Computed values

Task: estimate the r²SCAN+rVV10 result for CaMn2F6 [P4_2/mnm, tetragonal].
Answer: total moment μ_tot 0.00 μB per formula unit

Q: What does r²SCAN+rVV10 give for AuAlSi [F-43m, cubic]?
A: The total magnetic moment is 0.00 μB per formula unit.

Task: estimate the PBEsol+SOC result for CoNiAuCuN [Pmmm, orthorhombic] (remark: another spin order may be lower).
Answer: magnetic moment per formula unit 1.30 μB

Task: estimate the r2SCAN result for Mg5Ta3N8 [R-3m, rhombohedral].
Answer: total moment μ_tot 0.00 μB per formula unit

Q: What does r2SCAN give for Ba4CuNiF12 [C2/m, monoclinic] (remark: another spin order may be lower)?
A: The total spin moment per formula unit is 1.78 μB.

Task: estimate the r²SCAN+U+rVV10 result for valentinite (antimony(III) oxide).
Answer: magnetic moment per formula unit 0.00 μB

Task: estimate the BLYP result for Cu2MnAl Heusler alloy.
Answer: magnetic moment 3.5 μB/formula unit

Task: estimate the r2SCAN result for RbKMnF6 [F-43m, cubic].
Answer: magnetic moment per formula unit 3.00 μB

Task: estimate the r²SCAN+U+rVV10 result for FeCr2O8(NO2) [C2/m].
Answer: total magnetic moment 0.00 μB per formula unit

Q: What does PBE give for perovskite-type GdRh3B?
A: The total moment μ_tot is 0.00 μB per formula unit.

Q: What does r²SCAN+rVV10 give for ScAg4 [I4/m, tetragonal]?
A: The magnetic moment per formula unit is 0.00 μB.

Q: What does HSE06 give for CuMgZn2AlSe2S3 [C222_1, orthorhombic]?
A: The net moment per formula unit is 0.00 μB.

Q: What does r2SCAN give for Zn3O2 [C2221]?
A: The net magnetic moment per f.u. is 0.00 Bohr magnetons.

Task: estimate the r2SCAN result for SrCaBiTaO6 [R3].
Answer: net magnetic moment per f.u. 0.00 Bohr magnetons

Q: What does r2SCAN give for Zr5Sb3S [P63/mcm]?
A: The total magnetic moment is 0.00 μB/formula unit.

Q: What does r²SCAN+rVV10 give for Sr3In11 [Immm]?
A: The magnetic moment per formula unit is 0.00 μB.